Within r²SCAN+rVV10, RbMgScCl6 in P-31c is found to have a phonon free energy Fph(50 K) of 30 meV/atom, a phonon free energy Fph(100 K) of 25 meV/atom, a phonon free energy Fph(200 K) of 3 meV/atom, a phonon free energy Fph(298 K) of -30 meV/atom, a phonon free energy Fph(600 K) of -172 meV/atom and a phonon free energy Fph(1000 K) of -421 meV/atom.
the (1-10) Nb3V7O20 surface in No. 8 was studied in DFT-r2SCAN, where its surface formation energy equals 0.86 J/m².
Pt2AuGa in No. 123 was studied in DFT-r2SCAN, where its 11 component of the elastic stiffness tensor in Voigt notation equals 287 GPa, its 12 component of the elastic stiffness tensor in Voigt notation equals 141 GPa, its 13 component of the elastic stiffness tensor in Voigt notation equals 173 GPa, its 33 component of the elastic stiffness tensor in Voigt notation equals 245 GPa, its 44 component of the elastic stiffness tensor in Voigt notation equals 49.2 GPa and its 66 component of the elastic stiffness tensor in Voigt notation equals 36.5 GPa.
Within r²SCAN+rVV10, Rb2Nb3Br9 in No. 12 is found to have a mean Bader charge on rubidium atoms of 0.85 e, a mean Bader charge on niobium atoms of 1.24 e and a mean Bader charge on bromine atoms of -0.60 e.
Within DFT-HSE06, Rb2LiMnBr5 in No. 36 is found to have a calculated Eg (direct) of 4.75 eV.
Within r²SCAN+rVV10, BiPtTe in No. 156 is found to have a calculated band gap including spin-orbit coupling of 0.00 eV. Experimentally, BiPtTe (pyrite type) has a band gap of 0 eV (a metal, no gap).
Within DFT-HSE06, electrons in ErAgSi in No. 189 is found to have a thermopower at 600 K for a doping level of 1e+18 cm⁻³ of -19 μV K⁻¹, a thermopower at 600 K for a doping level of 1e+19 cm⁻³ of -20 μV K⁻¹, a thermopower at 600 K for a doping level of 1e+20 cm⁻³ of -24 μV K⁻¹ and a thermopower at 600 K for a doping level of 1e+21 cm⁻³ of -29 μV K⁻¹.
The (Sn_Ga–H_i) defect complex in InGaZnO4 in No. 10 (ordered alloy phase) was studied in DFT-r2SCAN, where its Eb (Sn_Ga⁺ + H_i⁺ → (Sn_Ga–H_i)²⁺, positive = bound) equals -0.46 eV.
zircon-type ErAsO4 was studied in DFT-r2SCAN (remark: 4f levels left out), where its calculated Eg (direct) equals 4.81 eV.
Within DFT-HSE06, Rb2AgF5 in No. 123 (-0.5% axial strain in the [100] direction) (remark: doubtful) is found to have a calculated lowest direct band-gap energy E_dir of 0.429 eV.
Ca3Ag4Ga2 in No. 12 was studied in DFT-r2SCAN, where its average Bader volume of Ca equals 14.7 Å³, its average Bader volume of Ag equals 28.2 Å³ and its average Bader volume of Ga equals 23.7 Å³.
ScInSn in No. 63 was studied in DFT-r2SCAN, where its atomic volume equals 23.9 Å^3/atom.
Within DFT-r2SCAN, NaTm(SO4)2 in No. 11 (for T = 300 K) is found to have a 50% quantile of the κL-weighted phonon frequency distribution for a 100 nm grain size of 59 cm^-1 and a 90% quantile of the κL-weighted phonon frequency distribution for a 100 nm grain size of 263 cm^-1.
MgBeSi2P4 in No. 82 was studied in DFT-r2SCAN, where its mean Bader charge on magnesium atoms equals 1.61 e, its mean Bader charge on beryllium atoms equals 1.61 e, its mean Bader charge on silicon atoms equals 2.10 e and its mean Bader charge on phosphorus atoms equals -1.85 e.
Within DFT-r2SCAN, LaMg2NbN4 in No. 62 is found to have a lattice thermal conductivity along the most conductive direction at 300 K (r2SCAN) of 7.19 W/m·K.
Within r²SCAN+rVV10 shifted to the HSE06 gap, KLiY2Cl8 in No. 10 is found to have an index of refraction at 589 nm along a principal axis tilted 35° from a of 1.68, an index of refraction for b-polarized light (589 nm) of 1.74 and a refractive index n for 589 nm light polarised at 39° to the c axis of 1.76.